Compound; Space group; Theory; Remark; Net moment [μB per formula unit]
B2 CoHf; Pm-3m; WC; not the ground state; 0.89
Sb3 Sn1 Ti2; Cmcm, no. 63; r²SCAN; -; 0.00
La1 S3 Sc1; Pnma, no. 62; r²SCAN; -; 0.00
C1 Gd1 Rh3; Pm-3m, no. 221; r²SCAN; other calculations of this phase find no net moment; 7.01
SnGe7; P-43m; HSE06; -; 0.00
Ba1 Bi1 Ni1 O6; P312, no. 149; mTASK; another spin order may be lower; 1.00
kermesite (antimony oxysulfide); P-1, no. 2; r²SCAN+D4; -; 0.00
As2 Ni9 Zn1; I4/mmm, no. 139; r²SCAN; -; 0.00
Co1 P4 Sr5; Pnma, no. 62; r²SCAN; -; 0.00
Cd4 Cu1 O5; C2/c, no. 15; r²SCAN+U; -; 0.00
Pd2Co3In3; P-62m; PBEsol; another spin order may be lower; 3.89
In2Os2O7; Fd-3m; HSE06; another spin order may be lower; 4.00
Ir1 Ni3; P4/mmm, no. 123; rev-vdW-DF2+SOC; another spin order may be lower; 1.24
Sr2Ca3PbS6; C2/m; r²SCAN+rVV10; -; 0.00
S2 Si1 Ta4; I4/mcm, no. 140; r²SCAN; -; 0.00
Ga2 Mn1 Pd8; C2/m, no. 12; r²SCAN; -; 0.00
Ag1 Co1 Cu1 Sn1; R3m, no. 160; AM05; another spin order may be lower; 1.14
Rb3 Se8 Zr4; R3m, no. 160; r²SCAN+rVV10; -; 0.00
Au4 Ba1 Ca2; Immm, no. 71; r²SCAN+rVV10; -; 0.00
Co1 Fe5 Ni1; R3m, no. 160; TM; another spin order may be lower; 7.71
Fe1 Mo4 W5; P4/mmm, no. 123; AM05; another spin order may be lower; 2.11
Na2 S4 Si1 Zn1; C2, no. 5; r²SCAN; -; 0.00
Rb3FeV2O8; P-3m1; PBE+U; another spin order may be lower; 5.00
Al3 Au2 Si5; P2/c, no. 13; r²SCAN; -; 0.00